Calculated properties

Formula & Method & Remark & Result \\
\hline
ScAl3(100) [Pm-3m]/W(100) [Im-3m] stack & r²SCAN+rVV10 & - & work per unit area to separate the interface into two free surfaces 4.52 J/m²; minimum atom–atom distance between film and substrate 2.49 Å; work function of the film minus that of the substrate -0.125 eV \\
I41/amd HfSiO4(100) on I4/mcm TlSe(110) & r²SCAN+rVV10 & - & work per unit area to separate the interface into two free surfaces 0.381 J/m²; minimum atom–atom distance between film and substrate 2.68 Å; dipole potential step across the interface 0.292 eV \\
ZnAl2O4(100) [Fd-3m]/BaSnO3(100) [Pm-3m] stack & r²SCAN+rVV10 & - & work per unit area to separate the interface into two free surfaces 2.25 J/m²; minimum atom–atom distance between film and substrate 1.77 Å; dipole potential step across the interface 0.30 eV \\
Y5Ge3(0001) [P63/mcm]/Cu(111) [Fm-3m] stack & r²SCAN+rVV10 & - & work per unit area to separate the interface into two free surfaces 2.41 J/m²; minimum atom–atom distance between film and substrate 2.48 Å; work function of the film minus that of the substrate -1.12 eV \\
Ta2C(0001) [P-3m1]/CaMg2N2(0001) [P-3m1] stack & r²SCAN+rVV10 & this method failed a lab check: work of separation & work per unit area to separate the interface into two free surfaces 1.33 J/m² \\
Ti5Se4(100) [I4/m]/MgSb2O6(101) [P42/mnm] stack & r²SCAN+rVV10 & this method failed a lab check: work of separation & work per unit area to separate the interface into two free surfaces 1.98 J/m² \\
LaCu2(10-11) [P6/mmm]/TaN(10-11) [P-6m2] stack & r²SCAN+rVV10 & - & work per unit area to separate the interface into two free surfaces 3.31 J/m²; minimum atom–atom distance between film and substrate 2.43 Å; work function of the film minus that of the substrate -1.00 eV \\
KCl(100) [Fm-3m]/CdSe(100) [F-43m] stack & r²SCAN+rVV10 & - & work per unit area to separate the interface into two free surfaces 0.373 J/m²; minimum atom–atom distance between film and substrate 2.79 Å; dipole potential step across the interface -1.21 eV \\
InSe(0001) [P-6m2]/CaZn2P2(0001) [P-3m1] stack & r²SCAN+rVV10 & - & work per unit area to separate the interface into two free surfaces 0.450 J/m²; minimum atom–atom distance between film and substrate 2.77 Å; dipole potential step across the interface -0.503 eV \\
P63/mmc MgMoN2(0001) on I41/amd TiO2(101) & r²SCAN+rVV10 & - & work per unit area to separate the interface into two free surfaces 2.01 J/m²; minimum atom–atom distance between film and substrate 1.94 Å \\
Au(001) on NiSi(111) (MnP structure) & r²SCAN+rVV10 & - & reversible work per unit area to separate the interface into two free surfaces 2.54 J/m²; work of adhesion (limited to the metal's work of cohesion) 2.54 J/m²; angle of contact 35 deg; interfacial spacing d 1.64 Å \\
Pm-3m FeNi3(100) on Fm-3m MnS(100) & r²SCAN+rVV10 & this method failed a lab check: work of separation & work per unit area to separate the interface into two free surfaces 2.09 J/m² \\
Bi4O7(010) [P-1]/Ag3PSe4(010) [Pmn21] stack & r²SCAN+rVV10 & - & work per unit area to separate the interface into two free surfaces 0.527 J/m²; minimum atom–atom distance between film and substrate 2.28 Å; dipole potential step across the interface -1.75 eV \\
Fm-3m Cs2ZrCl6(110) on I-42d CuInSe2(110) & r²SCAN+rVV10 & - & work per unit area to separate the interface into two free surfaces 0.133 J/m²; minimum atom–atom distance between film and substrate 2.78 Å; dipole potential step across the interface -0.470 eV \\
Fm-3m InTe(111) on F-43m GaP(110) & r²SCAN+rVV10 & this method failed a lab check: work of separation & work per unit area to separate the interface into two free surfaces 0.79 J/m² \\
Sc2C(0001) [P-3m1]/ZnCl2(110) [Pna21] stack, lattice match 3 & r²SCAN+rVV10 & this method failed a lab check: work of separation & work per unit area to separate the interface into two free surfaces 2.46 J/m² \\
RbTmS2(10-11) [R-3m]/Si(100) [Fd-3m] stack & r²SCAN+rVV10 & - & work per unit area to separate the interface into two free surfaces 0.94 J/m²; minimum atom–atom distance between film and substrate 2.21 Å; dipole potential step across the interface -2.41 eV \\
Mg(10-11) [P63/mmc]/CuPN2(110) [I-42d] stack & r²SCAN+rVV10 & this method failed a lab check: work of separation & work per unit area to separate the interface into two free surfaces 2.23 J/m² \\
Cu(100) [Fm-3m]/NiO(100) [Fm-3m] stack & r²SCAN+rVV10 & this method failed a lab check: work of separation & work per unit area to separate the interface into two free surfaces 1.62 J/m² \\
Pbcn AlTaO4(010) on C2/c BiVO4(11-1) & r²SCAN+rVV10 & - & work per unit area to separate the interface into two free surfaces 0.856 J/m²; minimum atom–atom distance between film and substrate 1.85 Å; dipole potential step across the interface 1.01 eV \\
Cs2TeBr6(111) [Fm-3m]/Ge(111) [Fd-3m] stack & r²SCAN+rVV10 & - & work per unit area to separate the interface into two free surfaces 0.78 J/m²; minimum atom–atom distance between film and substrate 2.39 Å; dipole potential step across the interface -0.16 eV \\
I41/amd WB(001) on P6/mmm TaB2(10-12) & r²SCAN+rVV10 & - & work per unit area to separate the interface into two free surfaces 4.10 J/m²; minimum atom–atom distance between film and substrate 1.86 Å; work function of the film minus that of the substrate 0.560 eV \\
CoGa(110) [Pm-3m]/Sm2O2Se(01-11) [P-3m1] stack & r²SCAN+rVV10 & this method failed a lab check: work of separation & work per unit area to separate the interface into two free surfaces 1.05 J/m² \\
P4/nmm SrHBr(001) on Ia-3 Gd2O3(110) & r²SCAN+rVV10 & - & work per unit area to separate the interface into two free surfaces 0.405 J/m²; minimum atom–atom distance between film and substrate 2.30 Å; dipole potential step across the interface 0.753 eV \\